CsIBr2 (space group R-3m) / r2SCAN+rVV10 / energy above hull: 122 meV/atom / cohesive energy: 2.31 eV/atom / density: 2.94 g/cm³ / formation energy with spin-orbit coupling: -1.014 eV/atom; vs expt.: CsIBr2 (Pnma): density 4.25 g/cm³
La3Ga3Al2SnO14 (space group P321) / r²SCAN (remark: signs depend on the cell's orientation) / piezoelectric stress coefficient (e11): -0.33 C/m² / piezoelectric stress coefficient (e14): 0.20 C/m²
KCa4(BO3)3 (space group Ama2), point defect Ba(K) / r2SCAN with HSE06 band edges / transition level above valence band (-2/-3): 6.44 eV / transition level below conduction band (-2/-3): 0.04 eV
Mn3Sb2 (manganese antimonide) (space group P-4m2) / r²SCAN / largest atomic moment: 4.38 μB / magnetisation: 0.45 T / lead of parallel spins over the best other order: -270.8 meV per magnetic atom